We ran hybrid DFT (HSE06) on Ca on Hf's site next to a vacancy of O in monoclinic HfO2 (P21/c) and found that its pair binding energy ((Ca_Hf–V_O) (q = 0) formed from Ca_Hf (q = -2) + V_O (q = +2), energy cost of separating the pair) is 1.69 eV, its pair binding energy ((Ca_Hf–V_O) (q = -1) formed from Ca_Hf (q = -2) + V_O (q = +1), energy cost of separating the pair) is 1.02 eV and its pair binding energy ((Ca_Hf–V_O) (q = -2) formed from Ca_Hf (q = -2) + V_O (q = 0), energy cost of separating the pair) is 0.11 eV.
When a complex of a C-on-Si antisite and a substitutional P impurity at the Si site in 4H-SiC is calculated with hybrid DFT (HSE06), the pair binding energy (EF at the VBM, energy cost of separating the pair) is -0.01 eV, the pair binding energy (EF at midgap, energy cost of separating the pair) is -0.01 eV, the pair binding energy (EF at the CBM, energy cost of separating the pair) is 0.33 eV and the pair binding energy (neutral pair from neutral constituents, energy cost of separating the pair) is 0.13 eV.
When a complex of a substitutional C impurity at the Si site and interstitial F in alpha-quartz SiO2 is calculated with hybrid DFT (HSE06) (remark: C_Si–F_i(0) can rearrange into a lower defect; C_Si–F_i can rearrange into a lower defect; F_i can rearrange into a lower defect), the pair binding energy (EF at midgap, energy cost of separating the pair) is -0.81 eV and the pair binding energy (neutral pair from neutral constituents, energy cost of separating the pair) is 1.04 eV.
We ran hybrid DFT (HSE06) on a complex of a substitutional F impurity at the O site and interstitial F in c-In2O3 (remark: F_i(+1) can rearrange into a lower defect; F_i can rearrange into a lower defect) and found that its pair binding energy (Fermi level at the host's own trapped hole's level, energy cost of separating the pair) is 0.07 eV.
When Ge on Ga's site next to a vacancy of Ga in β-Ga2O3 (C2/m) is calculated with hybrid DFT (HSE06) (remark: the host may rearrange around Ge_Ga–v_Ga(+1); v_Ga can rearrange into a lower defect), the pair binding energy ((Ge_Ga–V_Ga) (q = +1) formed from Ge_Ga (q = +1) + V_Ga (q = 0), energy cost of separating the pair) is 0.01 eV.
We ran hybrid DFT (HSE06) on W on In's site next to a vacancy of Zn in InGaZnO4 (P2/m) (an ordered alloy) (remark: W_In(+3) may not be converged) and found that its pair binding energy (EF at midgap, energy cost of separating the pair) is 2.39 eV.